We ran PBEsol+DMFT on orthorhombic Ca1 Cd1 O8 Ti4 (Amm2, No. 38) and found that its electronic heat capacity coefficient γ is 23.45 mJ/(mol K²). We ran DFT (r2SCAN) on Ca3PdAu (P21/c) and found that its energy above hull is 29 meV/atom, its cohesive energy is 3.41 eV/atom, its states at Fermi level is 0.54 per eV per atom, its unenhanced Sommerfeld coefficient is 6.40 mJ/(mol K²), its density is 5.15 g/cm³ and its formation energy with spin-orbit coupling is -0.658 eV/atom. When monoclinic Pd7 Pt5 (Cm, No. 8) is calculated with DFT (r2SCAN), the energy above hull is 15 meV/atom, the cohesive energy is 4.78 eV/atom, the states at Fermi level is 1.48 per eV per atom, the unenhanced Sommerfeld coefficient is 41.9 mJ/(mol K²), the density is 15.8 g/cm³ and the formation energy with spin-orbit coupling is -0.028 eV/atom. When Co2FeGa (Fm-3m) is calculated with DFT (r2SCAN), the isochoric heat capacity (50 K) is 12.0 J/(mol K), the isochoric heat capacity (100 K) is 47.6 J/(mol K), the isochoric heat capacity (200 K) is 81.2 J/(mol K), the isochoric heat capacity (298 K) is 90.8 J/(mol K), the isochoric heat capacity (600 K) is 97.6 J/(mol K) and the isochoric heat capacity (1000 K) is 98.8 J/(mol K). When InCrSbO6 (P42nm) is calculated with r2SCAN+U, the isochoric heat capacity (50 K) is 18.0 J/(mol K), the isochoric heat capacity (100 K) is 59.4 J/(mol K), the isochoric heat capacity (200 K) is 127.8 J/(mol K), the isochoric heat capacity (298 K) is 166.5 J/(mol K), the isochoric heat capacity (600 K) is 206.1 J/(mol K) and the isochoric heat capacity (1000 K) is 217.8 J/(mol K). We ran DFT (r2SCAN) on Hf2TiZn3 (P4/mmm) and found that its energy above hull is 21 meV/atom, its cohesive energy is 3.87 eV/atom, its states at Fermi level is 0.25 per eV per atom, its unenhanced Sommerfeld coefficient is 3.48 mJ/(mol K²), its density is 9.89 g/cm³ and its formation energy with spin-orbit coupling is -0.231 eV/atom. When trigonal Al11 Ni12 Si1 (P3, No. 143) is calculated with r2SCAN, harmonic, at constant volume, the harmonic heat capacity at 298 K by r2SCAN is 521 J/(mol K). We ran DFT (r2SCAN) on orthorhombic B4 Mg1 Ti1 (Immm, No. 71) and found that its energy above hull is 74 meV/atom, its cohesive energy is 5.77 eV/atom, its states at Fermi level is 0.24 per eV per atom, its unenhanced Sommerfeld coefficient is 3.36 mJ/(mol K²) and its density is 3.56 g/cm³. When Y5Pt6 (Cmmm) is calculated with DFT (r2SCAN), the energy above hull is 48 meV/atom, the cohesive energy is 6.24 eV/atom, the states at Fermi level is 0.57 per eV per atom, the unenhanced Sommerfeld coefficient is 14.9 mJ/(mol K²), the density is 11.13 g/cm³ and the formation energy with spin-orbit coupling is -1.232 eV/atom. When tetragonal Hf1 Rh1 Zr2 (P4/mmm, No. 123) is calculated with PBEsol+DMFT, the electronic heat capacity coefficient γ is 10.600 mJ/(mol K²). When Hf4NiZn (Cmmm) (on the lattice of Hf4PdZn) is calculated with PBEsol+DMFT, the electronic heat capacity coefficient γ is 6.984 mJ/(mol K²). When hexagonal Pd3 Sn2 Y1 (P6₃/mmc, No. 194) is calculated with DFT (r2SCAN), the energy above hull is 22 meV/atom, the cohesive energy is 4.59 eV/atom, the states at Fermi level is 0.51 per eV per atom, the unenhanced Sommerfeld coefficient is 7.26 mJ/(mol K²), the density is 9.25 g/cm³ and the formation energy with spin-orbit coupling is -0.761 eV/atom. When monoclinic As4 Hf2 Ni2 Pt2 Zr1 (Pm, No. 6) is calculated with DFT (r2SCAN), the energy above hull is 88 meV/atom, the cohesive energy is 5.44 eV/atom, the states at Fermi level is 0.22 per eV per atom, the unenhanced Sommerfeld coefficient is 5.7 mJ/(mol K²), the density is 11.14 g/cm³ and the formation energy with spin-orbit coupling is -0.836 eV/atom. We ran DFT (r2SCAN) on tetragonal P1 Se1 U1 (P4/nmm, No. 129) and found that its energy above hull is 0.0 meV/atom, its cohesive energy is 5.10 eV/atom, its states at Fermi level is 0.63 per eV per atom, its unenhanced Sommerfeld coefficient is 4.44 mJ/(mol K²), its density is 8.85 g/cm³ and its formation energy with spin-orbit coupling is -1.304 eV/atom. We ran DFT (r2SCAN) on tetragonal Te1 Zr3 (I4̄, No. 82) and found that its isochoric heat capacity (50 K) is 32.4 J/(mol K), its isochoric heat capacity (100 K) is 70.0 J/(mol K), its isochoric heat capacity (200 K) is 90.8 J/(mol K), its isochoric heat capacity (298 K) is 95.6 J/(mol K), its isochoric heat capacity (600 K) is 98.8 J/(mol K) and its isochoric heat capacity (1000 K) is 99.2 J/(mol K). We ran PBEsol+DMFT on monoclinic Pt2 Se8 Ti1 V1 (P2/m, No. 10) and found that its electronic heat capacity coefficient γ is 36.31 mJ/(mol K²).